Calculated properties

According to r²SCAN, Nd2Si2O7 [No. 92] (remark: 4f moments left out) has a magnetic moment of 0.00 μB/formula unit. According to r²SCAN, MnPdCu6 [P-6m2] has a magnetic moment of 4.35 μB/formula unit. At the r2SCAN+rVV10 level, Mn2CoH5Se [I4mm] shows a magnetic moment of 0.00 μB/formula unit. According to rev-vdW-DF2, LiMoOCl2F3 [No. 12] has a magnetic moment of 0.00 μB/formula unit. According to r²SCAN, BeAlSiO3N [No. 6] has a magnetic moment of 0.00 μB/formula unit. According to r²SCAN, Ba3Y2O6 [No. 139] has a magnetic moment of 0.00 μB/formula unit. According to PBEsol, Cu2ZnAl [No. 156] has a magnetic moment of 0.00 μB/formula unit. At the optB88-vdW level, VAu2 [No. 71] (remark: not the ground state) shows a magnetic moment of 1.69 μB/formula unit. At the r2SCAN+rVV10 level, BaAg2GeAs [No. 107] shows a magnetic moment of 0.00 μB/formula unit. At the r2SCAN+rVV10 level, Ba4Sb3 [No. 220] shows a magnetic moment of 0.00 μB/formula unit. According to PBEsol, Ti5Ga2 [No. 74] has a magnetic moment of 0.00 μB/formula unit. At the r²SCAN level, ScIrO3 [No. 62] shows a magnetic moment of 0.00 μB/formula unit. At the r²SCAN level, Tl3TaTe4 [I-43m] shows a magnetic moment of 0.00 μB/formula unit. According to SCAN, VFe3 [Pm-3m] (remark: doubtful; another spin order may be lower) has a magnetic moment of 4.76 μB/formula unit. At the r²SCAN level, LiInSe2 [Pna21] shows a magnetic moment of 0.00 μB/formula unit. According to r2SCAN+rVV10, CsScSe2 [No. 166] has a magnetic moment of 0.00 μB/formula unit.